Simulation summary

1. 2H-CuGaO2: r2SCAN meta-GGA electron Fröhlich coupling constant 0.789, electron polaron binding energy Ep 56 meV, polaronic electron mass 0.57 m₀, Fröhlich coupling constant α for holes 2.55, hole polaron binding energy 190 meV
2. Zr3O3N2 (Cmc21, orthorhombic): r2SCAN meta-GGA electron Fröhlich coupling constant 2.49, electron polaron binding energy Ep 216 meV, Fröhlich coupling constant α for holes 2.72, hole polaron binding energy 240 meV, average energy of the polar longitudinal-optic modes 84 meV
3. yttrium rhodium telluride YRhTe (F-43m, cubic): r2SCAN meta-GGA electron Fröhlich coupling constant 0.139, electron polaron binding energy Ep 3.2 meV, polaronic electron mass 0.17 m₀, Fröhlich coupling constant α for holes 0.172, hole polaron binding energy 4.0 meV, hole-polaron mass m_pol 0.24 m₀
4. zinc-blende AlP (F-43m, cubic): r2SCAN meta-GGA electron Fröhlich coupling constant 0.273, electron polaron binding energy Ep 17 meV, polaronic electron mass 0.35 m₀, Fröhlich coupling constant α for holes 0.395, hole polaron binding energy 25 meV, hole-polaron mass m_pol 0.71 m₀
5. margarosanite (Ca2PbSi3O9): r2SCAN meta-GGA electron Fröhlich coupling constant 4.52, electron polaron binding energy Ep 247 meV, Fröhlich coupling constant α for holes 10.2, average energy of the polar longitudinal-optic modes 51 meV
6. yttrium indium selenide YInSe2 (R3m, rhombohedral): r2SCAN+rVV10 and r2SCAN electron Fröhlich coupling constant 1.64, electron polaron binding energy Ep 32 meV, polaronic electron mass 0.65 m₀, Fröhlich coupling constant α for holes 1.17, hole polaron binding energy 23 meV, hole-polaron mass m_pol 0.31 m₀
7. cesium bismuth fluoride CsBiF6 (R-3, rhombohedral): r2SCAN meta-GGA electron Fröhlich coupling constant 7.37, Fröhlich coupling constant α for holes 22.0, average energy of the polar longitudinal-optic modes 23 meV
8. strontium calcium selenide Sr2CaSe3 (P-3m1, trigonal): r2SCAN+rVV10 and r2SCAN electron Fröhlich coupling constant 1.59, electron polaron binding energy Ep 45 meV, polaronic electron mass 0.54 m₀, Fröhlich coupling constant α for holes 1.95, hole polaron binding energy 56 meV, hole-polaron mass m_pol 1.0 m₀
9. strontium gold oxide Sr5Au2O8 (I4/mmm, tetragonal): r2SCAN meta-GGA electron Fröhlich coupling constant 2.36, electron polaron binding energy Ep 106 meV, polaronic electron mass 0.99 m₀, Fröhlich coupling constant α for holes 3.77, hole polaron binding energy 174 meV, hole-polaron mass m_pol 4.0 m₀
10. C3H8CaNO7P (P21, monoclinic): r2SCAN+rVV10 and r2SCAN electron Fröhlich coupling constant 6.41, Fröhlich coupling constant α for holes 12.5, average energy of the polar longitudinal-optic modes 57 meV
11. sulvanite Cu3NbTe4: r2SCAN+rVV10 and r2SCAN electron Fröhlich coupling constant 0.113, electron polaron binding energy Ep 2.0 meV, polaronic electron mass 1.0 m₀, Fröhlich coupling constant α for holes 0.077, hole polaron binding energy 1.3 meV, hole-polaron mass m_pol 0.54 m₀
12. Bi2O3 (P21/c): r2SCAN meta-GGA electron Fröhlich coupling constant 2.86, electron polaron binding energy Ep 134 meV, polaronic electron mass 1.9 m₀, Fröhlich coupling constant α for holes 3.82, hole polaron binding energy 181 meV, hole-polaron mass m_pol 4.6 m₀